DFT results

YHf$_{2}$Fe$_{9}$ in No. 166 was studied in r²SCAN + SOC, where its yttrium orbital moment m$_{orb}$ for S ∥ c equals -0.003 Bohr magnetons and its Hf orbital moment for magnetization along the a axis equals -0.040 Bohr magnetons.